We ran vdW-DF-cx on BaMg4SnAs2 (R-3m) and found that its volume of the unit cell (hexagonal axes) is 631.7 Å³, its number of atoms in the cell is 24 and its volume per atom is 26.32 Å³.
We ran r²SCAN on La2RhPdP2O2 (P-4m2) and found that its volume of the unit cell (Z = 1) is 142.2 Å³.
When RuNiAl2 (P4mm) is calculated with RPBE, the volume of the unit cell is 157.3 Å³, the number of atoms in the cell is 12 and the volume per atom is 13.10 Å³.
When trigonal Co2 Ge1 Si2 (P3m1, no. 156) is calculated with r²SCAN, the volume of the unit cell is 60.90 Å³ and the number of atoms in the cell is 5.